DFT results

We ran r²SCAN on SrNiZn₂Ga (space group Imm2, No. 44) and found that its shortest Ni–Ga bond length is 2.43 Å, its nearest-neighbour Zn–Zn distance is 2.46 Å and its shortest Sr–Ni bond length is 3.30 Å. When Mg₃PN (space group R3̄c, No. 167) is calculated with r²SCAN, the shortest Mg–N bond length is 2.10 Å and the shortest Mg–P bond length is 2.64 Å. When Ba₃Se₂S (space group Immm, No. 71) is calculated with r²SCAN+rVV10, the shortest Ba–S bond length is 3.22 Å and the shortest Ba–Se bond length is 3.27 Å. We ran r²SCAN+rVV10 on AlI₃ (space group P2₁/c, No. 14) and found that its shortest Al–I bond length is 2.48 Å. When C₁₅H₁₂BrN₃O (space group P2₁, No. 4) is calculated with r²SCAN+rVV10, the shortest C–H bond length is 1.08 Å, the nearest-neighbour N–N distance is 1.13 Å, the shortest C–O bond length is 1.22 Å, the nearest-neighbour C–C distance is 1.38 Å and the shortest C–Br bond length is 1.98 Å. We ran r²SCAN on NiCu₃ (space group Imm2, No. 44) and found that its nearest-neighbour Cu–Cu distance is 2.50 Å and its shortest Ni–Cu bond length is 2.50 Å. When Ba₃Bi₂O₈ (space group R3̄m, No. 166) is calculated with r²SCAN, the shortest Bi–O bond length is 1.98 Å and the shortest Ba–O bond length is 2.50 Å. When Tl₂ZnSiTe₄ (space group I4̄2m, No. 121) is calculated with r²SCAN+rVV10, the shortest Si–Te bond length is 2.54 Å, the shortest Zn–Te bond length is 2.68 Å and the nearest-neighbour Tl–Tl distance is 3.39 Å. When LiTi₂(PO₄)₃ (space group R3̄c, No. 167) is calculated with r²SCAN, the shortest P–O bond length is 1.53 Å, the shortest Ti–O bond length is 1.90 Å and the shortest Li–O bond length is 2.25 Å. When C18H20CuN6O10 (space group P-1) is calculated with r²SCAN+rVV10, the shortest O–H bond length is 1.06 Å, the shortest C–H bond length is 1.08 Å, the shortest C–O bond length is 1.22 Å, the shortest C–N bond length is 1.32 Å and the shortest Cu–O bond length is 1.94 Å. When NdCu9Sn4 (space group I4/mcm) is calculated with r²SCAN, the nearest-neighbour Cu–Cu distance is 2.51 Å, the shortest Cu–Sn bond length is 2.57 Å and the shortest Nd–Sn bond length is 3.48 Å. When CoRhAs2 (space group P21/m) is calculated with r²SCAN, the shortest Co–As bond length is 2.30 Å and the shortest Rh–As bond length is 2.45 Å. We ran r²SCAN+U on NaBi2FeO6 (space group R3) and found that its shortest Fe–O bond length is 2.00 Å, its shortest Bi–O bond length is 2.09 Å and its shortest Na–O bond length is 2.29 Å. We ran r²SCAN+U+rVV10 on TlCu₂TcCl₈ (space group P1̄, No. 2) and found that its shortest Cu–Cl bond length is 2.22 Å, its shortest Tc–Cl bond length is 2.33 Å and its shortest Tl–Cl bond length is 3.12 Å. We ran r²SCAN+rVV10 on CsAgPuTe₃ (space group Cmcm, No. 63) and found that its shortest Ag–Te bond length is 2.76 Å, its shortest Pu–Te bond length is 3.06 Å and its shortest Cs–Te bond length is 3.80 Å. We ran r²SCAN on EuSnSbO₆ (space group P312, No. 149) and found that its shortest Sb–O bond length is 1.99 Å, its shortest Sn–O bond length is 2.07 Å and its shortest Eu–O bond length is 2.37 Å. We ran r²SCAN on Ag₃Au₆In (space group P2₁/m, No. 11) and found that its shortest Au–In bond length is 2.83 Å, its nearest-neighbour Au–Au distance is 2.85 Å and its shortest Ag–Au bond length is 2.87 Å. We ran r²SCAN on SrAgSF (space group P4/nmm) and found that its shortest Sr–F bond length is 2.48 Å and its shortest Ag–S bond length is 2.69 Å. When Sc₄Pd₃Au₂ (space group C2/m, No. 12) is calculated with r²SCAN, the shortest Sc–Pd bond length is 2.63 Å and the shortest Sc–Au bond length is 2.79 Å. We ran r²SCAN+rVV10 on Rb₃La₂HoTe₆ (space group C2/m, No. 12) and found that its shortest Ho–Te bond length is 3.10 Å, its shortest La–Te bond length is 3.23 Å and its shortest Rb–Te bond length is 3.61 Å. When CaGa2(SeO3)4 (space group P-1) is calculated with r²SCAN, the shortest Se–O bond length is 1.69 Å, the shortest Ga–O bond length is 1.92 Å and the shortest Ca–O bond length is 2.44 Å. We ran r²SCAN on GdCoSi₂ (space group Cmcm, No. 63) and found that its shortest Co–Si bond length is 2.22 Å and its shortest Gd–Si bond length is 3.03 Å. When CaNiSi2 (space group P63/mmc) is calculated with r²SCAN, the shortest Ni–Si bond length is 2.32 Å and the shortest Ca–Si bond length is 3.01 Å. When CaTiNi2 (space group P4/mmm) is calculated with r²SCAN, the shortest Ti–Ni bond length is 2.53 Å and the shortest Ca–Ni bond length is 3.06 Å.